First-principles data

Calculations on VAg$_{5}$ (P2/m) with PBEsol+DMFT yield a largest screened d-shell local moment in the paramagnetic phase of 3.513 μ_B and a max. instantaneous d moment of 3.642 μ_B. Calculations on V$_{2}$AlC MAX phase (P6$_{3}$/mmc) with PBEsol+DMFT yield a largest screened d-shell local moment in the paramagnetic phase of 0.154 μ_B, a max. instantaneous d moment of 1.791 μ_B and a quasi-particle mass in units of the bare band mass of 1.215.